In3GaAsPSb2 [Cm] / PET-OMat-S+D3(BJ) (machine-learned potential) / unit cell volume: 469.4 Å³ / number of formula units Z: 2 / volume per atom: 29.34 Å³
gadolinium lutetium molybdenum oxide (GdLu7Mo12O48) [P1] / DFT-r2SCAN / conventional cell volume (68 atoms): 1368 Å³
rubidium sodium cadmium oxide (RbNaCdO2) [C2/m] / DFT-r2SCAN / unit cell volume: 368.2 Å³ / number of atoms in the cell: 20
ThO2 [Fm-3m] / optB88-vdW / conventional cell volume: 177.2 Å³ / number of formula units Z: 4
CuSc2O3(TeO3) [P21/c] / r2SCAN+rVV10 / unit-cell volume (40 atoms): 491.6 Å³ / volume per atom: 12.29 Å³
ScPd4Zn3 intermetallic [R-3m] / DFT-r2SCAN / unit cell volume (hexagonal axes): 355.4 Å³ / number of atoms in the cell: 24
MgPd2Zn intermetallic [P4/mmm] / DFT-PBEsol / unit cell volume: 57.76 Å³ / number of formula units Z: 1
tetragonal GeAs / DFT-r2SCAN / unit cell volume: 81.49 Å³ / number of formula units Z: 2 / volume per atom: 20.37 Å³
Ga4SiGeSe2 [I-4] / DFT-r2SCAN / cell volume: 375.1 Å³ / number of formula units Z: 2
Y4Ta2Si3C3 [C2/c] / DFT-r2SCAN / cell volume V (Z = 4): 839.5 Å³ / volume per atom: 17.49 Å³
cubic SrF2 / DFT-PBEsol / unit-cell volume (Z = 4): 190.8 Å³
Rh2NiZn4 intermetallic [I4/mmm] / HISS / unit cell volume: 198.9 Å³ / number of atoms in the cell: 14
barium lead tin oxide (Ba2PbSnO6) [Fm-3m] / PW91 / unit cell volume (Z = 4): 636.1 Å³
ErCoZn intermetallic [Imma] / PET-OMat-S (machine-learned potential) / conventional cell volume: 198.1 Å³ / number of atoms in the cell: 12 / volume per atom: 16.51 Å³
Tl2Zr(BO3)2 [R-3m] / r2SCAN+rVV10 / conventional cell volume (hexagonal axes): 460.3 Å³ / number of atoms in the cell: 33
PtSbSe [P213] / DFT-r2SCAN / volume of the unit cell (12 atoms): 261.0 Å³
Fe2MnPt intermetallic [Fm-3m] / DFT-HSE06 / unit cell volume (16 atoms): 225.1 Å³
ErNiAl2 [Cmcm] / DFT-r2SCAN / conventional cell volume (Z = 4): 275.4 Å³
Ba2CrNbSO5 [I4mm] / DFT-PBEsol (remark: not the ground state) / volume of the conventional unit cell (Z = 2): 286.6 Å³
Au8SF6 [R-3] / DFT-r2SCAN / unit cell volume (hexagonal axes, Z = 3): 729.8 Å³
Ni6Cu2Zn intermetallic [Fmmm] / r2SCAN+rVV10 / volume of the conventional unit cell (36 atoms): 389.4 Å³
Pt3AuZn4 intermetallic [P4/mmm] / DFT-r2SCAN / conventional cell volume: 116.3 Å³ / number of atoms in the cell: 8
AgSbS2 [R3m] / DFT-r2SCAN / conventional cell volume (hexagonal axes): 282.8 Å³ / number of formula units Z: 3 / volume per atom: 23.57 Å³
K2MnAs2 [Ibam] / DFT-r2SCAN / unit cell volume (Z = 4): 602.8 Å³ / volume per atom: 30.14 Å³